LiPrO$_{2}$ in #14, O$_{\mathrm{i}}$ center by DFT-HSE06 (remark: further charges may be stable; 4f levels left out) -> (0/2-) thermodynamic transition level above the valence band edge 2.39 eV, (0/2-) thermodynamic transition level below the conduction band edge 2.56 eV
CdMoTeO6 in P-421m, interstitial O by DFT-HSE06 -> (2+/1+) thermodynamic transition level above the valence band edge 1.04 eV, (2+/1+) thermodynamic transition level below the conduction band edge 3.28 eV, (1+/0) thermodynamic transition level above the valence band edge 1.34 eV, (1+/0) thermodynamic transition level below the conduction band edge 2.99 eV, (0/2-) thermodynamic transition level above the valence band edge 2.27 eV, (0/2-) thermodynamic transition level below the conduction band edge 2.05 eV
amorphous Ga2O3, Mg on Ga's site, mean over sites by DFT-r2SCAN (remark: the same calculation in HSE06 failed its lab check; a learned potential made the glass) -> (0/1-) thermodynamic transition level above the valence band edge 0.30 eV
Ba$_{2}$Hf$_{3}$O$_{8}$ in #12, H$_{\mathrm{i}}$ center by DD-RSH-CAM -> (1+/1-) thermodynamic transition level above the valence band edge 5.05 eV, (1+/1-) thermodynamic transition level below the conduction band edge 2.21 eV
ZnRh$_{2}$Se$_{4}$ in #227, V$_{\mathrm{Se}}$ center by DFT-HSE06 -> (2+/1+) thermodynamic transition level above the valence band edge 0.12 eV, (2+/1+) thermodynamic transition level below the conduction band edge 1.21 eV, (1+/0) thermodynamic transition level above the valence band edge 0.75 eV, (1+/0) thermodynamic transition level below the conduction band edge 0.58 eV, (0/1-) thermodynamic transition level above the valence band edge 0.98 eV, (0/1-) thermodynamic transition level below the conduction band edge 0.36 eV
AcBi$_{3}$S$_{6}$ in #11, Bi$_{\mathrm{S}}$ center, site 2e at 0.1 0.25 0.93 by DD-RSH-CAM (remark: further charges may be stable) -> (3+/0) thermodynamic transition level above the valence band edge 0.70 eV, (3+/0) thermodynamic transition level below the conduction band edge 1.39 eV, (0/1-) thermodynamic transition level above the valence band edge 0.82 eV, (0/1-) thermodynamic transition level below the conduction band edge 1.27 eV
SrCa$_{3}$Te$_{4}$ in #65, Te$_{\mathrm{i}}$ center by DFT-HSE06 -> (1+/0) thermodynamic transition level above the valence band edge 0.15 eV, (1+/0) thermodynamic transition level below the conduction band edge 2.16 eV
Mg2TiO4 in P4122, Al on Mg's site, site 4a at 0 0.25 0 by r2SCAN with HSE06 band edges (remark: further charges may be stable) -> (1+/0) thermodynamic transition level above the valence band edge 4.01 eV, (1+/0) thermodynamic transition level below the conduction band edge 1.22 eV
Cu$_{2}$MoSe$_{4}$ in #111, Mn$_{\mathrm{Cu}}$ center by r2SCAN+rVV10 with HSE06 band edges -> (0/1-) thermodynamic transition level above the valence band edge 1.14 eV, (0/1-) thermodynamic transition level below the conduction band edge 0.22 eV
Ba$_{2}$MgBi$_{2}$ in #36, La$_{\mathrm{Ba}}$ center, site 4a at 0 0.03 0 by r2SCAN+rVV10 with HSE06 band edges (remark: further charges may be stable) -> (1+/0) thermodynamic transition level above the valence band edge 0.94 eV, (1+/0) thermodynamic transition level below the conduction band edge 0.01 eV
Be$_{2}$Ge$_{2}$As$_{3}$P in #5, Ni$_{\mathrm{Ge}}$ center by DFT-HSE06 -> (1-/2-) thermodynamic transition level above the valence band edge 0.85 eV, (1-/2-) thermodynamic transition level below the conduction band edge 0.48 eV
wurtzite zinc sulphide, Zn$_{\mathrm{i}}$ center by DFT-HSE06 (remark: further charges may be stable) -> (2+/1+) thermodynamic transition level above the valence band edge 1.99 eV, (2+/1+) thermodynamic transition level below the conduction band edge 1.44 eV, (1+/0) thermodynamic transition level above the valence band edge 2.48 eV, (1+/0) thermodynamic transition level below the conduction band edge 0.95 eV